1. Ba-Ni-In compound BaNiIn (C2/m), (20-1) slab, terminated by Ba over In: r2SCAN direction-averaged surface stress (tensile positive) 1.1 N/m